Computed values

r2SCAN, with a core hole gives LaAuBi2 [P4/nmm] (element: Au) an average Au 4f7/2 core-electron binding energy (CEBE) in the core-hole approach of 84.34 eV and a site-to-site spread in Au 4f7/2 binding energy (max − min) of 0.00 eV.

r2SCAN, with a core hole predicts that Au3Cd [I4/mmm] (element: Au) has an average Au 4f7/2 core-electron binding energy (CEBE) in the core-hole approach of 84.26 eV and a site-to-site spread in Au 4f7/2 binding energy (max − min) of 0.05 eV.